Computed values

Within PBE0, of the electrons alone, at long wavelengths, Ra2LuTaO6 (R-3m) is found to have a birefringence of 0.022 and a refractive index of 2.037.
monoclinic CsHg₂Br₅ (No. 11) was studied in r2SCAN, of the electrons alone, at long wavelengths, where its birefringence equals 0.218 and its refractive index equals 1.978.
orthorhombic BeSiP₂ (No. 29) was studied in r2SCAN, of the electrons alone, at long wavelengths, where its birefringence equals 0.055 and its refractive index equals 2.962.
hexagonal Si₈H₃Br₃ (No. 173) was studied in r2SCAN, of the electrons alone, at long wavelengths, where its birefringence equals 0.240 and its refractive index equals 2.371.
BiAsO3 (Pc) was studied in r2SCAN, of the electrons alone, at long wavelengths, where its birefringence equals 0.115 and its refractive index equals 2.200.
Within r2SCAN, of the electrons alone, at long wavelengths, orthorhombic NaIn₃S₅ (No. 55) is found to have a birefringence of 0.066 and a refractive index of 2.574.
titanium(IV) oxide-II was studied in r2SCANh, of the electrons alone, at long wavelengths, where its birefringence equals 0.217 and its refractive index equals 2.485. Measurements on TiO2 (anatase, I41/amd) find a refractive index of 2.55 (in air). Measurements on TiO2 (rutile, P42/mnm) find a size of the birefringence of 0.287 (at 589 nm).
Within r2SCANh, of the electrons alone, at long wavelengths, cubic Bi₁₂ZrO₂₀ (No. 197) is found to have a birefringence of 0.000 and a refractive index of 2.324.